DFT results

Crystal	Symmetry	Theory	Remark	Result
MgB2C2	Pnnm	MACE-MPA-0 (machine-learned potential)	-	unit cell volume 91.35 Å³; number of formula units Z 2; volume per atom 9.135 Å³
CsCaN$_3$O$_6$	R3, no. 146	r2SCAN0+SOC	-	unit cell volume (hexagonal axes) 503.6 Å³; number of formula units Z 3; volume per atom 15.26 Å³
Hf$_4$Mo	R$\bar{3}$m, no. 166	HSEsol	-	unit cell volume (hexagonal axes, 15 atoms) 304.0 Å³
LiCuCoF6	P42nm	r2SCAN+U	-	unit cell volume (18 atoms) 191.9 Å³; volume per atom 10.66 Å³
Cs$_2$SrCdBr$_6$	P$\bar{3}$m1, no. 164	r2SCAN+rVV10	-	unit cell volume (10 atoms) 369.9 Å³
NaLaTi2O6	R32	rev-vdW-DF2	-	unit cell volume (hexagonal axes) 346.5 Å³; number of formula units Z 3
alpha-TiCl$_3$	-	rev-vdW-DF2	-	unit cell volume (hexagonal axes) 534.9 Å³; number of atoms in the cell 24
Hf$_3$Pd$_{12}$Ag	P4/mmm, no. 123	r²SCAN	-	unit cell volume (Z = 1) 251.8 Å³
CdAc$_2$O$_4$	Fmmm, no. 69	MACE-MPA-0 (machine-learned potential)	-	unit cell volume 477.5 Å³; number of atoms in the cell 28
Ag4MoWO8	F-43m	SCAN+rVV10	-	unit cell volume 793.5 Å³; number of atoms in the cell 56
ScCu2InO4	P-3m1	rev-vdW-DF2	-	unit cell volume (8 atoms) 107.2 Å³
NaRuO$_3$	R$\bar{3}$c, no. 167	MACE-MPA-0 (machine-learned potential)	not the ground state	unit cell volume (hexagonal axes, Z = 6) 335.6 Å³
B2 ScIr	Pm$\bar{3}$m, no. 221	PET-OMAD-S (machine-learned potential)	-	unit cell volume (2 atoms) 32.41 Å³
WP$_4$	C2/c, no. 15	r2SCAN+SOC	-	unit cell volume (20 atoms) 325.5 Å³
Pb2HfS4	Pbam	r2SCAN+rVV10	-	unit cell volume 342.6 Å³; number of formula units Z 2; volume per atom 24.47 Å³
Pt$_2$GeSi	P2$_1$/m, no. 11	SevenNet-0 (machine-learned potential)	-	unit cell volume 130.2 Å³; number of formula units Z 2; volume per atom 16.28 Å³
Sc2SbN	P63/mmc	r²SCAN	-	unit cell volume (8 atoms) 134.8 Å³; volume per atom 16.85 Å³
ThCr2Si2-type SrCo$_2$Si$_2$	I4/mmm, no. 139	DFT-LDA	-	unit cell volume (Z = 2) 154.5 Å³
HfZrSi$_2$C$_4$	P3m1, no. 156	MS2	-	unit cell volume 104.8 Å³; number of formula units Z 1
BaPtZn	P$\bar{6}$m2, no. 187	r²SCAN	-	unit cell volume 78.18 Å³; number of formula units Z 1; volume per atom 26.06 Å³
KLiIn2Sb2	P3m1	r²SCAN	-	unit cell volume 188.1 Å³; number of atoms in the cell 6
BiCuO$_2$	C2/c, no. 15	r²SCAN	-	unit cell volume (16 atoms) 288.6 Å³
ordered Sn$_{2.5}$Ge$_{0.5}$C$_2$	R3m, no. 160	SevenNet-0 (machine-learned potential)	-	unit cell volume (hexagonal axes) 551.8 Å³; number of atoms in the cell 30
CaYAgZn	F-43m	GGA-PBEsol	-	unit cell volume (16 atoms) 365.7 Å³